ZrTa2Te6 (zirconium tantalum telluride) in C2/m | r2SCAN+rVV10 | ρλ along the worst axis 69.8 ×10⁻¹⁶ Ω m²
Pd-Au-Zn compound PdAu3Zn in P-1 | r²SCAN | ρλ along the worst axis 11.7 ×10⁻¹⁶ Ω m²
Ag3SiS4 in I-42m | r²SCAN | ρλ along the worst axis 36.2 ×10⁻¹⁶ Ω m²
Ca-Rh compound CaRh2 in P63/mmc | r²SCAN | ρλ along the worst axis 17.0 ×10⁻¹⁶ Ω m²
Pd-Cu-Ga compound PdCu6Ga in P-6m2 | r²SCAN | ρλ along the worst axis 11.5 ×10⁻¹⁶ Ω m²
ErMgSn in I4/mmm | r²SCAN | ρλ along the worst axis 55.2 ×10⁻¹⁶ Ω m²
Sc-Ti-Co-Al compound ScTiCo4Al2 in P4/mmm | r²SCAN | ρλ along the worst axis 24.7 ×10⁻¹⁶ Ω m²
Sc2Mo2C3 (scandium molybdenum carbide) in C2/m | r²SCAN | ρλ along the worst axis 49.7 ×10⁻¹⁶ Ω m²
ordered Sr0.5Ca0.5AuAl in P-3m1 | r²SCAN | ρλ along the worst axis 32.5 ×10⁻¹⁶ Ω m²
Ba-Zn-Sn compound Ba2Zn5Sn in Cmcm | r²SCAN | ρλ along the worst axis 38.3 ×10⁻¹⁶ Ω m² | degree of transport spin polarisation -1 %
Pd4Te3Se2 in C2/m | r²SCAN | ρλ along the worst axis 35.3 ×10⁻¹⁶ Ω m²
U-Pt compound UPt in Cmcm | r²SCAN | ρλ along the worst axis 24.0 ×10⁻¹⁶ Ω m²
Ag3BS4 in Pmn21 | r²SCAN | ρλ along the worst axis 41.9 ×10⁻¹⁶ Ω m²
LaNi2GeN in Cmcm | r²SCAN | ρλ along the worst axis 22.6 ×10⁻¹⁶ Ω m²
MgHfPt2 in Cmcm | r²SCAN | ρλ along the worst axis 10.9 ×10⁻¹⁶ Ω m²
La4Ag2N in C2/m | r²SCAN | ρλ along the worst axis 29.8 ×10⁻¹⁶ Ω m² | degree of transport spin polarisation 0.0 %